Simulation summary

monoclinic niobium ruthenium bismuth arsenide Nb$_{2}$Ru$_{2}$BiAs (Pm), Ru-99 Moessbauer spectrometry by DFT-r2SCAN → average isomer shift relative to Ru metal -0.25 mm/s